Simulation summary

When conduction electrons in Cu2MgSiSe4 (I-42m, #121) is calculated with r2SCAN + spin-orbit coupling, the max. power factor/τ (Seebeck magnitude ≥ 100 μV/K, T = 300 K) is 1.6 ×10¹⁰ W/(m K² s) and the max. power factor/τ (Seebeck magnitude ≥ 100 μV/K, T = 600 K) is 4.3 ×10¹⁰ W/(m K² s).
When a nanosheet of Sb2S2Te (parallel bilayer, S-on-Sb stacking) is calculated with PBEsol, the electron affinity (EA) is 4.78 eV.
We ran r²SCAN on BaLaAu4 (I-4m2, #119) and found that its closest Au–Au contact distance is 2.71 Å, its nearest-neighbour La–Au distance is 3.31 Å and its nearest-neighbour Ba–Au distance is 3.32 Å.
We ran HSE06 on holes in PrP5 (P21/m) and found that its max. power factor/τ (Seebeck magnitude ≥ 100 μV/K, T = 300 K) is 4.6 ×10¹⁰ W/(m K² s).
We ran r²SCAN on CaPd2In7 (I4/mmm, #139) and found that its cell volume per atom is 23.2 Å3/atom.
When Ba4AgIn (P4/mmm, #123) is calculated with r²SCAN, the nearest-neighbour Ba–Ag distance is 3.55 Å and the nearest-neighbour Ba–In distance is 3.63 Å.
We ran r²SCAN on barium tetragermanate-type BaSi4O9 (P321, #150) (remark: signs depend on the cell's orientation) and found that its piezoelectric constant e11 is -0.01 C/m² and its piezoelectric constant e14 is -0.02 C/m².
When KCe2Br7 (Cmmm, #65) is calculated with r2SCAN+U, the total magnetic moment per atom is 0.00 μB per atom.
We ran r²SCAN on V_{Bi}⁰ in La21Mn8C12Bi7 (Fm-3m, #225) (4b position, fractional coordinates (0.5, 0.5, 0.5), bismuth-rich conditions) and found that its unrelaxed defect formation energy is 3.28 eV and its variation of the total magnetic moment is 0.0 μ_B.
We ran HSE06 on Sn2Si3C2Ge3 (I-4m2, #119) (remark: doubtful: it includes the strain energy of another functional's geometry) and found that its ΔEf is 0.43 eV per atom.
In experiments on Ni2P (P-62m), a = 5.85, c = 3.37 Å (Fe2P type). We ran B3LYP on Ni2P (P-62m) and found that its unit cell dimension a is 5.897 Å and its unit cell dimension c is 3.373 Å.
We ran r²SCAN on Fe3Co4Al (P4/mmm, #123) and found that its shear modulus is 122 GPa and its elastic modulus is 305 GPa.
When KZn2Ge2 (I4/mmm) is calculated with r²SCAN, the worst-axis resistivity scaling figure of merit ρ0 × λ is 25.6 ×10⁻¹⁶ Ω m².
We ran HSE12s on CaIr2SiPb (I4mm) and found that its elastic stiffness constant C33 is 129.2 GPa, its elastic stiffness constant C44 is 54.63 GPa, its VRH Poisson's ratio is 0.247, its polycrystalline longitudinal elastic wave velocity vl is 4.112 km/s, its polycrystalline shear wave velocity is 2.383 km/s and its Debye temperature from elastic constants is 292.2 K.
We ran r2SCAN+rVV10 on a dilute Ta solute in Hf3Te2 (I4/mmm) (remark: it replaces Hf) and found that its enthalpy of solution at saturation is -0.02 eV and its solute relaxation volume is -2.9 Å³ per solute atom.
As measured, unstrained CsBiS2 (γ) has a band gap of 1.1 eV. We ran evGW0@PBEsol on CsBiS2 (R3m, #160) (using the CsBiSe2 cell parameters) and found that its calculated E_gap is 1.82 eV.